DFT results

Within rVV10, MnNiSTe (R3m) is found to have a DOS near E_F (about ±0.2 eV) of 0.562 states/eV per atom, a mean magnitude of the group velocity on the Fermi surface of 3.498 10⁵ m/s, a spin polarization ratio near the Fermi energy of 32.06 % and a largest atomic spin magnetic moment of 3.554 μ_B.
Within PBEsol, Co2Si (Fm-3m) (-2% biaxial strain in the (001) plane) is found to have a DOS near E_F (about ±0.2 eV) of 1.399 states/eV per atom, a mean magnitude of the group velocity on the Fermi surface of 3.062 10⁵ m/s, a spin polarization ratio near the Fermi energy of -34.55 %, a largest atomic spin magnetic moment of 0.252 μ_B, an elastic strain energy of 9.005 meV/atom and a half-trace of the in-plane stress tensor (compression negative) of -6.246 GPa.
Within WC, LaPd2Sn (R-3m) is found to have a DOS near E_F (about ±0.2 eV) of 0.697 states/eV per atom and a mean magnitude of the group velocity on the Fermi surface of 4.882 10⁵ m/s.
Within r2SCAN, intermetallic HfSc2Pt2Ag3 (Amm2) (at 20 gigapascals) is found to have a DOS near E_F (about ±0.2 eV) of 0.490 states/eV per atom.
Cd2HgSeTe2 (Imm2) (constrained to the Pb2HgSeTe2 lattice) was studied in r2SCAN (remark: doubtful: a control may not isolate what it is meant to, or may not be quite as described), where its DOS near E_F (about ±0.2 eV) equals 0.492 states/eV per atom.
Within HISS, intermetallic Ti5Mo4Ru (P4/mmm) is found to have a DOS near E_F (about ±0.2 eV) of 1.094 states/eV per atom.
Sr2Cd2SiGe (P4mm) was studied in r2SCAN, where its DOS near E_F (about ±0.2 eV) equals 0.182 states/eV per atom and its c-axis Drude plasma frequency equals 0.441 eV.
An ultrathin sheet of SnAsSe3 (P63mc) (layer count 1) was studied in LDA, where its DOS near E_F (about ±0.2 eV) equals 0.518 states/eV per atom.
intermetallic CuAg2Pd (I4/mmm) was studied in HSE06, where its DOS near E_F (about ±0.2 eV) equals 0.239 states/eV per atom, its Hill shear modulus equals 33.94 GPa, its Hill-averaged Young's modulus equals 92.64 GPa, its elastic modulus C11 equals 134.6 GPa, its elastic modulus C12 equals 104.3 GPa and its elastic modulus C13 equals 102.0 GPa.
Within r2SCAN, intermetallic Y2ScZn (P4mm) is found to have a DOS near E_F (about ±0.2 eV) of 1.103 states/eV per atom, a mean magnitude of the group velocity on the Fermi surface of 2.095 10⁵ m/s, a Drude ħω_p (rms average over x, y and z) of 2.362 eV, an in-plane Drude plasma frequency of 2.604 eV, a c-axis Drude plasma frequency of 1.781 eV and a direction-averaged resistivity scaling figure of merit (ρ_0λ) of 25.31 10⁻¹⁶ Ω m².
orthorhombic copper germanium selenide (Imm2) was studied in mBEEF, where its DOS near E_F (about ±0.2 eV) equals 0.120 states/eV per atom.
intermetallic LaNiAl (P-62m) was studied in vdW-DF2, where its DOS near E_F (about ±0.2 eV) equals 0.832 states/eV per atom.
Si5CGe4 (R3m) (uniaxial [0001] strain of -1%) was studied in GFN1-xTB (tight binding), where its DOS near E_F (about ±0.2 eV) equals 0.056 states/eV per atom, its elastic strain energy equals 0.918 meV/atom and its uniaxial tensile stress (negative in compression) equals -1.502 GPa.
La4PSe3 (I4/mmm) was studied in HSE06, where its DOS near E_F (about ±0.2 eV) equals 0.387 states/eV per atom.
Within BEEF-vdW, a (001) film of TaPt2 (about 10 Å thick, with Pd for the outermost Pt) is found to have a DOS near E_F (about ±0.2 eV) of 0.813 states/eV per atom.
Within vdW-DF3-opt2, rock-salt cadmium telluride (Fm-3m) ((111) in-plane biaxial strain of +1.5%, no out-of-plane cell relaxation) is found to have a DOS near E_F (about ±0.2 eV) of 0.503 states/eV per atom, a mean magnitude of the group velocity on the Fermi surface of 5.385 10⁵ m/s, an elastic strain energy of 3.521 meV/atom and a half-trace of the in-plane stress tensor (compression negative) of 1.576 GPa.